Computed values

Within r2SCAN, monoclinic Sr<sub>2</sub>Ag (C2/m) is found to have a VLT (10 nm film) of 55 %, a spectral width of the indefinite-permittivity range of 0.00 eV and a mean ε2 over 800–2500 nm (interband only, no Drude term) of 30.

Within r2SCAN, hexagonal YbC<sub>6</sub> (P6<sub>3</sub>/mmc) is found to have a VLT (10 nm film) of 62 %, a spectral width of the indefinite-permittivity range of 0.00 eV and a mean ε2 over 800–2500 nm (interband only, no Drude term) of 17.

SnSbSe4 (C2/m) was studied in r2SCAN+rVV10, where its VLT (10 nm film) equals 55 %, its spectral width of the indefinite-permittivity range equals 0.26 eV and its mean ε2 over 800–2500 nm (interband only, no Drude term) equals 4.2.

Within r2SCAN, CaLaY2S4 (P2/m) is found to have a VLT (10 nm film) of 79 %, a spectral width of the indefinite-permittivity range of 0.00 eV and a mean ε2 over 800–2500 nm (interband only, no Drude term) of 12.

orthorhombic CaBi<sub>2</sub>NbO<sub>8</sub> (Cmmm) was studied in r2SCAN, where its VLT (10 nm film) equals 80 %, its spectral width of the indefinite-permittivity range equals 0.63 eV and its mean ε2 over 800–2500 nm (interband only, no Drude term) equals 1.0.

Within r2SCAN, hexagonal YCuAu (P-6m2) is found to have a VLT (10 nm film) of 48 %, a spectral width of the indefinite-permittivity range of 0.00 eV and a mean ε2 over 800–2500 nm (interband only, no Drude term) of 41.